DFT results

crystal	symmetry	system	functional	remark	net magnetization [μ_B/atom]
KPbCl3	Pnma	-	r2SCAN+rVV10	-	0.00
CsInNpBr$_{6}$	P312	-	r2SCAN+rVV10	-	0.00
Mn$_{2}$RhZn	F-43m	-	DFT (r2SCAN)	-	0.00
Hf$_{2}$FeCo$_{3}$	P6$_{3}$/mmc	-	DFT (r2SCAN)	-	0.87
MnCo$_{2}$Al$_{4}$	P4/mmm	-	DFT (r2SCAN)	-	0.39
CoPS (cobalt phosphosulphide)	P2$_{1}$3	-	r2SCAN+rVV10	-	0.00
SrCo2P2	I4/mmm	-	DFT (PBEsol)	the magnetic order is undecided	0.00
YTaGe	P4/nmm	-	DFT (LDA)	-	0.11
Fe$_{2}$Pd$_{6}$Ag	-	(001)-cut slab, film thickness ~8 Å, plane indexed on the ordered lattice, Co replacing the outermost Fe atoms	DFT (PBEsol)	-	0.71
Sc$_{2}$Co$_{2}$Ga	Immm	-	DFT (r2SCAN)	-	0.00
FePt$_{2}$Ni$_{2}$	C2/m	-	HISS	-	1.11
SrCa15LaCu31O64	P1	-	r2SCAN+U	-	0.00